DFT results

Compound; Symmetry; Functional; Reflectance contrast between polarisations at 633 nm [points]; red-green coordinate a* minus yellow-blue coordinate b*
Mg4Pd4GeSb3; P-43m; r²SCAN+rVV10; 0; -13